Calculated properties

PBE+D3(BJ) gives BiVSe4 (bismuth vanadium selenide) in P-6m2, #187 a unit cell volume (6 atoms) of 137.9 Å³.
HSE06+D3 gives As2Te2Se in R-3m a unit cell volume (hexagonal axes, Z = 3) of 369.9 Å³.
PBEsol gives K2PBr5 in I4mm a unit cell volume of 521.3 Å³ and a number of atoms in the cell of 16.
SevenNet-l3i5 (machine-learned potential) predicts that CuScHfTiO6 in R3, #146 has a unit cell volume (hexagonal axes, 30 atoms) of 352.9 Å³ and a volume per atom of 11.76 Å³.
SevenNet-0+D3(BJ) (machine-learned potential) predicts that Ge2N2O in Cmc21 has a unit cell volume (20 atoms) of 276.9 Å³.
MACE-MPA-0 (machine-learned potential) gives CdHg2ZnTe4 in I-4 a unit cell volume (16 atoms) of 560.0 Å³.
B3LYP predicts that Y2Ni2O7 in Fd-3m has a unit cell volume of 960.1 Å³, a number of formula units Z of 8 and a volume per atom of 10.91 Å³.
r2SCANh gives CsAuI4O12 in P-1, #2 a unit cell volume of 619.2 Å³ and a number of atoms in the cell of 36.
PBEsol predicts that Cs4Mg2SnSi in Amm2 has a unit cell volume (16 atoms) of 684.9 Å³ and a volume per atom of 42.80 Å³.
rev-vdW-DF2 gives Bi2AsS2 in P-1, #2 a unit cell volume (10 atoms) of 280.2 Å³.
r2SCAN gives WAg2Cu intermetallic in Pmmm, #47 a unit cell volume of 61.77 Å³ and a number of formula units Z of 1.
PBEsol predicts that Na2AgCl3 (sodium silver chloride) in I4/mmm, #139 has a unit cell volume of 254.6 Å³, a number of atoms in the cell of 12 and a volume per atom of 21.21 Å³.